DFT results

FeCoNi (P2/m) / revTPSS (remark: another spin order may be lower) / net magnetic moment: 5.07 μB/formula unit
Sr<sub>2</sub>RuAlO<sub>6</sub> (Fm-3m) / OFR2 (remark: not the ground state) / net magnetic moment: 2.93 μB/formula unit
Sr<sub>2</sub>CoScPO<sub>3</sub> (P4/nmm) / DFT (r2SCAN) (remark: the magnetic order is undecided) / net magnetic moment: 0.62 μB/formula unit
Sn<sub>2</sub>MnSe<sub>3</sub>S<sub>3</sub> (Cm) / hybrid DFT (HSE06) (remark: another spin order may be lower) / net magnetic moment: 3.00 μB/formula unit
TlPuGe<sub>2</sub>Br<sub>8</sub> (P-1) / r2SCAN+rVV10 / net magnetic moment: 5.00 μB/formula unit
Ta<sub>2</sub>CSe<sub>2</sub> (P3m1) / vdW-DF-cx / net magnetic moment: 0.00 μB/formula unit
Gd<sub>3</sub>Te<sub>2</sub>F<sub>4</sub> (I4/mmm) / hybrid DFT (HSE06) (remark: another spin order may be lower) / net magnetic moment: 21.68 μB/formula unit
Hf2FeN (R3m) / DFT (r2SCAN) (remark: another spin order may be lower) / net magnetic moment: 1.30 μB/formula unit
BaAg<sub>2</sub>SnSb (I4mm) / DFT-PBEsol / net magnetic moment: 0.00 μB/formula unit
ferrous sulfate (FeSO<sub>4</sub>) (C2/c) / hybrid DFT (HSE06) (remark: another spin order may be lower) / net magnetic moment: 4.00 μB/formula unit
NaCuMn<sub>2</sub>O<sub>6</sub> (P6<sub>3</sub>/mcm) / DFT (r2SCAN) / net magnetic moment: 0.00 μB/formula unit
calcium metavanadate (CaV<sub>2</sub>O<sub>6</sub>) (C2/m) / r2SCAN+rVV10 / net magnetic moment: 0.00 μB/formula unit
GeSi<sub>38</sub>BC<sub>39</sub>As (P1) / DFT (r2SCAN) / net magnetic moment: 0.00 μB/formula unit
zinc arsenate (Zn<sub>3</sub>(AsO<sub>4</sub>)<sub>2</sub>) (P2<sub>1</sub>/c) / r2SCAN+rVV10 / net magnetic moment: 0.00 μB/formula unit
magnesium heptaboride (MgB<sub>7</sub>) (Imma) / r2SCAN+rVV10 / net magnetic moment: 0.00 μB/formula unit
Ti3Co5P4 (Pm) / DFT (r2SCAN) / net magnetic moment: 3.80 μB/formula unit